Within HSE06 with charge correction, and PBE+U band edges corrected to HSE06, the lithium–oxygen defect pair in the Al3Ga33N36 lattice is found to have a level above the valence edge of 1.030 eV.